{"compound": "alpha-Al2O3", "space_group": "R-3c", "system": "Cl_O", "method": "PBE0", "remark": "the host may rearrange around Cl_O(-1)", "metastable transition level above valence band (0/-1) [eV]": 7.66}
{"compound": "zinc-blende InP", "space_group": "F-43m", "system": "O_P-Sn_In complex", "method": "r²SCAN", "metastable transition level above valence band (+2/+1) [eV]": 0.22, "metastable transition level above valence band (+1/0) [eV]": 0.21}
{"compound": "bixbyite In2O3", "space_group": "Ia-3", "system": "Ti_In-V_O complex", "method": "PBE0", "metastable transition level above valence band (+2/+1) [eV]": 2.65}
{"compound": "monoclinic ZrO2", "system": "C_O-Cl_O complex", "method": "r²SCAN", "remark": "a level of C_O–Cl_O may be missing", "metastable transition level above valence band (+6/+5) [eV]": 1.32, "metastable transition level above valence band (+5/+4) [eV]": 1.62, "metastable transition level above valence band (+3/+2) [eV]": 1.97, "metastable transition level above valence band (+2/+1) [eV]": 2.29, "metastable transition level above valence band (+1/0) [eV]": 2.11, "metastable transition level above valence band (0/-1) [eV]": 2.06}
{"compound": "HfO2", "space_group": "Pca21", "system": "interstitial H next to interstitial H", "method": "HSE06", "metastable transition level above valence band (+2/+1) [eV]": 5.29, "metastable transition level below conduction band (+2/+1) [eV]": 0.79, "metastable transition level above valence band (+1/0) [eV]": 2.37, "metastable transition level below conduction band (+1/0) [eV]": 3.71, "metastable transition level above valence band (0/-1) [eV]": 5.88, "metastable transition level below conduction band (0/-1) [eV]": 0.21}
{"compound": "4H-SiC", "space_group": "P63mc", "system": "C_Si-F_i complex", "method": "r²SCAN", "remark": "the host may rearrange around C_Si–F_i(+1); the host may rearrange around C_Si–F_i(0); C_Si–F_i can rearrange into a lower defect", "metastable transition level above valence band (+1/0) [eV]": 1.44}
{"compound": "ZB GaAs", "system": "V_As-H_i complex", "method": "HSE06", "remark": "v_As–H_i can rearrange into a lower defect", "metastable transition level above valence band (+2/+1) [eV]": 0.81, "metastable transition level below conduction band (+2/+1) [eV]": 0.54, "metastable transition level above valence band (+1/0) [eV]": 0.33, "metastable transition level below conduction band (+1/0) [eV]": 1.02, "metastable transition level above valence band (0/-1) [eV]": 1.18, "metastable transition level below conduction band (0/-1) [eV]": 0.17}
{"compound": "ZnGaInO4", "space_group": "P2/m", "system": "Al_Zn-V_Ga complex, ordered alloy", "method": "r²SCAN", "remark": "Al_Zn–v_Ga can rearrange into a lower defect", "metastable transition level above valence band (0/-1) [eV]": 0.28}
{"compound": "bixbyite Y2O3", "system": "V_O-V_Y complex", "method": "HSE06", "metastable transition level above valence band (+1/0) [eV]": 1.19, "metastable transition level below conduction band (+1/0) [eV]": 4.47, "metastable transition level above valence band (0/-1) [eV]": 1.32, "metastable transition level below conduction band (0/-1) [eV]": 4.34}
{"compound": "beta-Si3N4", "space_group": "P63/m", "system": "C on Si's site next to Mg on Si's site", "method": "HSE06", "metastable transition level above valence band (-2/-3) [eV]": 5.01, "metastable transition level below conduction band (-2/-3) [eV]": 0.76}
{"compound": "CuAu-I ordered In0.5Ga0.5As", "space_group": "P-4m2", "system": "Sn_In-H_i complex, ordered alloy", "method": "r²SCAN", "metastable transition level above valence band (+1/0) [eV]": -0.08}
{"compound": "B4 ZnO", "system": "F_O-Sn_Zn complex", "method": "HSE06", "metastable transition level above valence band (+3/+2) [eV]": 1.87, "metastable transition level below conduction band (+3/+2) [eV]": 0.66, "metastable transition level above valence band (+2/+1) [eV]": 0.98, "metastable transition level below conduction band (+2/+1) [eV]": 1.55}
{"compound": "ordered Hf0.5Zr0.5O2", "space_group": "Pc", "system": "La_Hf-Si_Hf complex, ordered alloy", "method": "HSE06", "remark": "some electrons of La_Hf–Si_Hf(-3) may be the host's own", "metastable transition level above valence band (-2/-3) [eV]": 5.10, "metastable transition level below conduction band (-2/-3) [eV]": 0.49}
{"compound": "alpha-quartz GeO2", "system": "P_Ge-Si_Ge complex", "method": "r²SCAN", "remark": "P_Ge–Si_Ge(-1) has rearranged away from the named sites; the host may rearrange around P_Ge–Si_Ge(-1)", "metastable transition level above valence band (0/-1) [eV]": 3.98}
{"compound": "wurtzite BeO", "system": "V_O-V_O complex", "method": "HSE06", "remark": "v_O–v_O(-4) may not be converged", "metastable transition level above valence band (-3/-4) [eV]": 8.52, "metastable transition level below conduction band (-3/-4) [eV]": 1.06}
{"compound": "wurtzite GaN", "space_group": "P63mc", "system": "Cd on Ga's site next to a vacancy of Ga", "method": "HSE06", "remark": "Cd_Ga–v_Ga can rearrange into a lower defect", "metastable transition level above valence band (-1/-2) [eV]": 1.72, "metastable transition level below conduction band (-1/-2) [eV]": 1.48}